Calculated properties

formula; space group; case; functional; remark; result; lab value
Li2RhSi2; R-3m; -; DFT-r2SCAN; -; "energy above hull 18 meV/atom; cohesive energy 4.13 eV/atom; states at Fermi level 0.23 per eV per atom; unenhanced Sommerfeld coefficient 2.70 mJ/(mol K²); density 4.63 g/cm³"; -
ZrPd5Pt6; Immm; -; DFT-r2SCAN; -; "energy above hull 11 meV/atom; cohesive energy 5.42 eV/atom; states at Fermi level 1.15 per eV per atom; unenhanced Sommerfeld coefficient 32.4 mJ/(mol K²); density 16.04 g/cm³; formation energy with spin-orbit coupling -0.383 eV/atom"; -
HfNiPtIn; F-43m; -; DFT-r2SCAN; -; "energy above hull 80 meV/atom; cohesive energy 5.44 eV/atom; states at Fermi level 0.58 per eV per atom; unenhanced Sommerfeld coefficient 5.44 mJ/(mol K²); density 13.69 g/cm³; formation energy with spin-orbit coupling -0.663 eV/atom"; -
amorphous silicon boron oxynitride (Si₀.₆₆B₀.₃₄O₁.₄₉₅N₀.₂₂₃); -; -; r2SCAN+rVV10; "a learned potential made the glass; the cells have voids"; "vibrational entropy at 300 K 1.54 k_B per atom; zero-point energy 114 meV/atom"; -
SrPt; P6₃/mmc; -; DFT-r2SCAN; -; "energy above hull 0.0 meV/atom; cohesive energy 4.64 eV/atom; states at Fermi level 0.31 per eV per atom; unenhanced Sommerfeld coefficient 1.44 mJ/(mol K²); density 8.53 g/cm³; formation energy with spin-orbit coupling -0.844 eV/atom"; -
Sc₃Ga₅O₁₂; Ia-3d; -; r2SCAN, harmonic; -; "ratio of the lowest phonon gap's upper edge to its lower (1 if there is no gap) by r2SCAN 1.02; zero-point energy by r2SCAN 69.9 meV per atom; vibrational entropy at 298 K by r2SCAN 358 J/(mol K)"; -
1T-VSe₂; -; external pressure of 1.5 GPa; PBEsol+DMFT; -; electronic heat capacity coefficient γ 11.259 mJ/(mol K²); -
SrO₂; C2/c; -; DFT-PBEsol; -; "mean linear thermal expansion coefficient at 300 K 9.637 10⁻⁶/K; mean Grüneisen parameter at 300 K 0.879; heat capacity at constant pressure at 300 K 63.12 J/(mol K); entropy at 298.15 K 75.72 J/(mol K)"; SrO2 (I4/mmm): heat capacity 69 J/(mol K) (298 K), standard entropy 54 J/(mol K)
Sr₂YPt₄Ga₃; P-4m2; -; DFT-r2SCAN; -; "energy above hull 55 meV/atom; cohesive energy 4.86 eV/atom; states at Fermi level 0.55 per eV per atom; unenhanced Sommerfeld coefficient 12.9 mJ/(mol K²); density 9.80 g/cm³; formation energy with spin-orbit coupling -0.938 eV/atom"; -
ordered Hf₀.₂₅Zr₀.₇₅As; P3m1; -; DFT-r2SCAN; -; "energy above hull 0.0 meV/atom; cohesive energy 5.65 eV/atom; states at Fermi level 0.33 per eV per atom; unenhanced Sommerfeld coefficient 1.54 mJ/(mol K²); density 7.68 g/cm³; formation energy with spin-orbit coupling -1.289 eV/atom"; -
Ba₂CaGa₂P₄; C2/m; -; r2SCAN+rVV10; -; "vibrational entropy (50 K) 34.2 J/(mol K); vibrational entropy (100 K) 102.6 J/(mol K); vibrational entropy (200 K) 217.8 J/(mol K); vibrational entropy (298 K) 297.9 J/(mol K); vibrational entropy (600 K) 449.1 J/(mol K); vibrational entropy (1000 K) 562.5 J/(mol K)"; -
Ba3FeIr2O9; P63/mmc; -; r2SCAN+U; -; "energy above hull 0.0 meV/atom; states at Fermi level 0.23 per eV per atom; unenhanced Sommerfeld coefficient 8.2 mJ/(mol K²); density 8.13 g/cm³; formation energy with spin-orbit coupling -2.086 eV/atom"; -